DFT results

[DFT-r2SCAN] LaPd2P2 (I4/mmm): phonon-limited resistivity along the most conductive direction at room temperature = 21.69 uOhm cm, ratio of the resistivity along the least conductive direction to that along the most conductive = 1.60, electrical resistivity due to phonon scattering at 77 K, calculated with Ziman's formula and the r2SCAN functional = 5.20 uOhm cm, temperature coefficient of resistivity (TCR) due to electron-phonon scattering at room temperature, calculated with r2SCAN = 0.36 % per K, Drude mean free time of electrons at room temperature from the r2SCAN functional = 9.2 fs, r2SCAN plasma frequency = 4.28 eV